Calculated properties

According to Boltzmann equation in r²SCAN+U, with O's mass set to 4, fluorite CeO2 (temperature: 300, mass of: O, mass: 4.0) has a fraction of κ_L due to wave-like tunneling at 300 K from the r2SCAN+U Boltzmann transport equation with one element's atomic mass altered of 2.78 %, a 4ph share of the total scattering rate of heat-carrying phonons at 300 K (r2SCAN+U phonon BTE, mass substitution on one element) of 5.1 %, a mean free path Λ_50 at which the normalised cumulative κ_lat reaches 0.5 (r²SCAN+U BTE, one element's mass modified, T = 300 K) of 24.1 nm, a κ_L along a at 300 K (r2SCAN+U BTE, one element's mass changed) of 25.63 W/(m·K), a b-axis κ_L at 300 K (r2SCAN+U, phonon BTE, one element's mass altered) of 25.63 W/(m·K) and a r²SCAN+U Boltzmann transport lattice thermal conductivity κ_lat along c at 300 K with one element assigned a different mass of 25.63 W/(m·K).